First-principles data

formula & symmetry & theory & remark & result \\
\hline
Cs$_{4}$Tl$_{4}$Te$_{4}$SeS & P$\bar{1}$ & r²SCAN & - & unit-cell volume 605.9 Å³; number of formula units Z 1 \\
MgInPO$_{5}$ & P2$_{1}$/c & r²SCAN & - & cell volume 407.9 Å³; number of formula units Z 4 \\
Cu2Sb-type MnAlGe & P4/nmm & SevenNet-l3i5 (machine-learned potential) & - & conventional cell volume (Z = 2) 89.63 Å³ \\
CdGeN$_{2}$ & I$\bar{4}$m2 & TM & - & cell volume (Z = 2) 162.5 Å³ \\
wurtzite AlAs & P63mc & revPBE & - & volume of the conventional unit cell 95.90 Å³; number of formula units Z 2; volume per atom 23.98 Å³ \\
Sr$_{2}$Bi & I4/mmm & r²SCAN & - & unit cell volume 474.2 Å³; number of formula units Z 4 \\
SrHfN2 & P4/nmm & PBEsol & - & unit-cell volume (8 atoms) 130.9 Å³; volume per atom 16.36 Å³ \\
NaCu$_{2}$P$_{2}$ & I4/mmm & r²SCAN & - & cell volume (10 atoms) 149.0 Å³; volume per atom 14.90 Å³ \\
Ba2SSe & P4/mmm & r²SCAN & - & conventional cell volume 139.7 Å³; number of atoms in the cell 4 \\
IrAgRuAl$_{9}$ & P4mm & PBE & - & cell volume V 182.8 Å³; number of formula units Z 1 \\
Sc$_{3}$Pt$_{4}$In & Pmma & r²SCAN & - & volume of the unit cell (Z = 2) 282.6 Å³ \\
Sc4B5C11 & Pm & PBE & - & cell volume V (Z = 1) 179.4 Å³ \\
C$_{9}$H$_{13}$ClCuN$_{2}$O$_{3}$ & P2$_{1}$ & r²SCAN+rVV10 & - & volume of the unit cell (58 atoms) 538.2 Å³; volume per atom 9.280 Å³ \\
AgNO$_{3}$ & R$\bar{3}$c & PBEsol & - & volume of the unit cell (hexagonal axes, 30 atoms) 274.0 Å³ \\
RbAsO$_{3}$ & Pm$\bar{3}$m & PBEsol & - & unit-cell volume (Z = 1) 58.32 Å³ \\
C$_{24}$H$_{20}$O$_{2}$N$_{8}$S$_{16}$ & P$\bar{1}$ & HSE06+D3 & - & unit cell volume (70 atoms) 935.9 Å³ \\
α-SnO & P4/nmm & PBE+D3(BJ) & - & unit-cell volume (Z = 2) 69.93 Å³ \\
ordered Mg$_{0.5}$Cd$_{0.5}$Te$_{0.5}$S$_{0.5}$ & R3m & r²SCAN+rVV10 & - & cell volume (hexagonal axes, 12 atoms) 341.3 Å³ \\
Hf$_{2}$BTe & R$\bar{3}$m & SOGGA & - & volume of the unit cell (hexagonal axes) 218.1 Å³; number of formula units Z 3 \\
HgSnS3 & P21/m & r²SCAN & - & unit cell volume (Z = 2) 243.7 Å³ \\
Ag3HgSe2 & R32 & SevenNet-l3i5 (machine-learned potential) & doubtful: it relaxed to a cell whose proportions differ from the given one's by over 8% & cell volume (hexagonal axes) 421.5 Å³; number of formula units Z 3 \\
InVO$_{4}$ & I4$_{1}$/a & r²SCAN & - & unit-cell volume 262.6 Å³; number of atoms in the cell 24 \\
Ni$_{4}$SiGe & P$\bar{6}$m2 & PBEsol & - & unit cell volume 66.21 Å³; number of formula units Z 1 \\
BaMg2SbBi & P3m1 & r²SCAN & - & cell volume 167.1 Å³; number of atoms in the cell 5 \\
Ta$_{2}$O$_{5}$ & Pmmn & MACE-MPA-0 (machine-learned potential) & doubtful & unit cell volume (14 atoms) 198.8 Å³ \\
UNi2 & P63/mmc & PBE & - & cell volume (12 atoms) 173.5 Å³; volume per atom 14.46 Å³ \\
C$_{3}$H$_{6}$MoN$_{2}$O$_{6}$ & P2$_{1}$/m & rVV10 & - & unit cell volume 380.4 Å³; number of atoms in the cell 36; volume per atom 10.57 Å³ \\
BaPdSe2O6 & C2/c & PBEsol & - & cell volume (40 atoms) 676.5 Å³ \\
Pt$_{5}$ZnAl$_{2}$ & Pbam & r²SCAN & - & unit cell volume (16 atoms) 231.2 Å³; volume per atom 14.45 Å³ \\
Zr$_{3}$GeO$_{8}$ & I$\bar{4}$2m & r²SCAN+rVV10 & - & unit-cell volume (Z = 2) 262.1 Å³ \\
SnSe$_{2}$ & Fd$\bar{3}$m & PBEsol & - & volume of the conventional unit cell 1270 Å³; number of atoms in the cell 48 \\
ordered Sc$_{0.75}$Al$_{0.25}$N & R$\bar{3}$m & PBEsol & - & volume of the conventional unit cell (hexagonal axes) 250.4 Å³; number of atoms in the cell 24 \\